Calculated properties

compound & functional & work function of the contact [eV] \\
\hline
IrTe2/ML MoS2 contact & r2SCAN+rVV10 & 5.097 \\